With HSE06, we obtain for CaBiTaO₅ (space group P2₁/c, No. 14) a conventional cell volume (Z = 4) of 432.6 Å³ and a volume per atom of 13.52 Å³. With PBEsol, we obtain for Pb₂SnZr₃O₉ (space group P4/mmm, No. 123) a conventional cell volume (15 atoms) of 212.7 Å³. With r²SCAN+rVV10, we obtain for Mo₂Re₂S₃Te₅ (space group P3m1, No. 156) (remark: doubtful) a conventional cell volume of 270.9 Å³ and a number of formula units Z of 1. Calculations on zincblende ZnSe (space group F4̄3m, No. 216) with PBE yield a conventional cell volume (8 atoms) of 188.8 Å³ and a volume per atom of 23.60 Å³. With r²SCAN, we obtain for pyrochlore In₂Si₂O₇ a conventional cell volume of 838.6 Å³, a number of formula units Z of 8 and a volume per atom of 9.530 Å³. Calculations on RbAg₂ZrBr₈ (space group P1̄, No. 2) with r²SCAN+rVV10 yield a conventional cell volume of 374.3 Å³ and a number of atoms in the cell of 12. Calculations on W₄Pt₄AgAu₃ (space group I4mm, No. 107) with PBEsol yield a conventional cell volume (Z = 2) of 379.5 Å³. With rev-vdW-DF2, we obtain for Sn₆As₂PSe₆ (space group C2/m, No. 12) a conventional cell volume of 754.6 Å³ and a number of atoms in the cell of 30.